Calculated properties

## Ga2GeMgN4 (I-42m, #121), lithium in an interstitial position
r2SCAN meta-GGA results
volume that one added Li atom takes up: 11.2 Å³
change of the cell's net moment with one Li atom added: 0.00 μB